TaAg5 [P4/mmm]
functional: SevenNet-l3i5 (machine-learned potential)
unit cell volume: 107.8 Å³
number of atoms in the cell: 6

monoclinic LaYSbSe [#10]
functional: r2SCAN+SOC
volume of the unit cell (8 atoms): 236.0 Å³

trigonal KC3F [#164]
functional: r2SCAN+rVV10
volume of the conventional unit cell (10 atoms): 139.0 Å³
volume per atom: 13.90 Å³

tetragonal CuGaAl [#131]
functional: r2SCAN
cell volume (Z = 2): 93.96 Å³

monoclinic Sr2MoO5 [#14]
functional: r2SCAN
cell volume (32 atoms): 545.0 Å³

rhombohedral Sn9Si [#160]
functional: PET-OMAD-S (machine-learned potential)
cell volume (hexagonal axes): 994.7 Å³
number of formula units Z: 3

Ca2Pd [I4/mmm]
functional: PBEsol
unit cell volume: 164.0 Å³
number of atoms in the cell: 6

rhombohedral Zr3Si3N8 [#146]
functional: PBEsol
unit cell volume (hexagonal axes): 489.2 Å³
number of atoms in the cell: 42

orthorhombic NbTe2 [#63]
functional: optB86b-vdW
cell volume V (Z = 12): 934.6 Å³

gamma-CuBr [F-43m]
functional: rSCAN
cell volume V (Z = 4): 182.4 Å³

orthorhombic Ba2HfTiRh2P4 [#21]
functional: PBEsol
cell volume: 412.8 Å³
number of formula units Z: 2
volume per atom: 20.64 Å³

orthorhombic HfP2 [#62]
functional: r2SCAN
cell volume V (Z = 4): 196.8 Å³
volume per atom: 16.40 Å³